According to r2SCAN+rVV10, WMoO6 (tungsten molybdenum oxide) [R3, #146] has a volume of the conventional unit cell (hexagonal axes) of 308.2 Å³ and a number of atoms in the cell of 24.

According to WC, BaCa3O4 (barium calcium oxide) [Pm-3m, #221] has a volume of the conventional unit cell of 127.5 Å³ and a number of atoms in the cell of 8.